DFT results

Crystal; Space group; System; Theory; Remark; Result
alpha-quartz SiO2; P3221; interstitial O next to interstitial O; HSE06; "O_i–O_i(-3) is lower with its parts further apart; O_i–O_i(-3) may not be converged"; net spin moment (charge -3) 1 μB
melt-quenched amorphous Si–As–Te–S (6 at.% Si, 27 at.% As, 49 at.% Te and 18 at.% S); -; -; r2SCAN with HSE06's shift; a learned potential made the glass; refractive index at 1550 nm 3.791